[r²SCAN+rVV10 with HSE06 band edges] P63/mmc LaSeF(10-10) on Fd-3m Si(100), fit 2: Ev(film) - Ev(substrate) = -1.37 eV, Ec(film) - Ec(substrate) = -0.0414 eV
[r²SCAN+rVV10 with HSE06 band edges] Ag2BaSnS4(001) deposited on BAs(110): Ev(film) - Ev(substrate) = -0.14 eV, Ec(film) - Ec(substrate) = -0.57 eV